Calculated properties

crystal, symmetry, functional, result
Pb3Cr2(PO4)4, P21/c, DFT-HSE06, computed minimum direct energy gap 4.75 eV; computed band gap including spin-orbit coupling 4.69 eV
Ca2MnTaO6, P21/m, DFT-HSE06, computed minimum direct energy gap 2.49 eV
CuMgZn8S9I, Pmc21, r2SCAN+rVV10, computed minimum direct energy gap 1.47 eV
C4H14MoN2S4, P-1, DFT-HSE06, computed minimum direct energy gap 2.90 eV; computed band gap including spin-orbit coupling 2.86 eV